## Ca5Pd6Sn (Immm, #71)
DFT-r2SCAN results
energy above hull (E_hull): 85 meV per atom
E_coh per atom: 3.85 eV per atom
DOS at the Fermi level: 0.37 per eV per atom
band-structure Sommerfeld coefficient γ_band: 10.4 mJ/(mol K²)
crystal density: 6.39 g/cm³
formation energy E_f calculated with spin–orbit coupling (SOC): -0.651 eV per atom

## CuZnGaF6 (P-31c)
DFT-r2SCAN results
energy above hull (E_hull): 118 meV per atom
E_coh per atom: 3.84 eV per atom
DOS at the Fermi level: 0.05 per eV per atom
band-structure Sommerfeld coefficient γ_band: 0.99 mJ/(mol K²)
crystal density: 4.83 g/cm³

## MgNiPd14 (Amm2, #38)
DFT-r2SCAN results
energy above hull (E_hull): 35 meV per atom
E_coh per atom: 4.09 eV per atom
DOS at the Fermi level: 1.04 per eV per atom
band-structure Sommerfeld coefficient γ_band: 39.2 mJ/(mol K²)
crystal density: 11.02 g/cm³

## KAuO (I4/mmm)
r2SCAN, harmonic results
ratio of upper to lower edge energy of the lowest-energy phonon gap with the r2SCAN meta-GGA (taken as 1 if gapless): 1.18
r2SCAN zero-point vibrational energy: 39.8 meV per atom
r²SCAN-calculated S_vib at 298 K: 102.9 J/(mol K)